First-principles data

When MgHgGe2As4 in I-4 is calculated with MACE-MPA-0 (machine-learned potential), the unit cell volume is 417.4 Å³ and the number of formula units Z is 2.